Calculated properties

L12 Pt₃Hf [Pm3̄m] was studied in DFT (r2SCAN), where its optical absorption per unit volume of a small spherical particle in water between 400 and 700 nm equals 6.8 μm²/μm³ and its optical absorption per unit volume of a small spherical particle in water between 700 and 1350 nm equals 1.1 μm²/μm³.
Within r²SCAN+rVV10, SrRhBi [Pnma] is found to have an optical absorption per unit volume of a small spherical particle in water between 400 and 700 nm of 21 μm²/μm³ and an optical absorption per unit volume of a small spherical particle in water between 700 and 1350 nm of 10 μm²/μm³.
Within DFT (r2SCAN), Al₂CuIr₂CrZr₂ [P4̄m2] is found to have an optical absorption per unit volume of a small spherical particle in water between 400 and 700 nm of 9.9 μm²/μm³ and an optical absorption per unit volume of a small spherical particle in water between 700 and 1350 nm of 3.6 μm²/μm³.
Within DFT (r2SCAN), YZrZn10 [Pmmm] is found to have an optical absorption per unit volume of a small spherical particle in water between 400 and 700 nm of 11 μm²/μm³ and an optical absorption per unit volume of a small spherical particle in water between 700 and 1350 nm of 5.5 μm²/μm³.
Within DFT (r2SCAN), Rh₃Hf₅ [P4/mmm] is found to have an optical absorption per unit volume of a small spherical particle in water between 400 and 700 nm of 16 μm²/μm³ and an optical absorption per unit volume of a small spherical particle in water between 700 and 1350 nm of 4.9 μm²/μm³.
AlPt₅Sc₂ [Pbam] was studied in DFT (r2SCAN), where its optical absorption per unit volume of a small spherical particle in water between 400 and 700 nm equals 11 μm²/μm³ and its optical absorption per unit volume of a small spherical particle in water between 700 and 1350 nm equals 3.4 μm²/μm³.
Within DFT (r2SCAN), Y2Au4Al3 [Cmce] is found to have an optical absorption per unit volume of a small spherical particle in water between 400 and 700 nm of 21 μm²/μm³ and an optical absorption per unit volume of a small spherical particle in water between 700 and 1350 nm of 3.9 μm²/μm³.
Re₆Ba₄O₁₉ [I23] was studied in DFT (r2SCAN), where its optical absorption per unit volume of a small spherical particle in water between 400 and 700 nm equals 16 μm²/μm³ and its optical absorption per unit volume of a small spherical particle in water between 700 and 1350 nm equals 20 μm²/μm³.